## tetragonal Sr2Au4Zn3Bi (P-4m2)
r²SCAN results
hull distance: 78 meV atom⁻¹
atomization energy per atom: 2.92 eV per atom
DOS(EF): 0.40 per eV per atom
bare Sommerfeld coefficient: 9.5 mJ/(mol K²)
crystal density: 9.96 g/cc
spin-orbit-corrected formation energy per atom: -0.521 eV per atom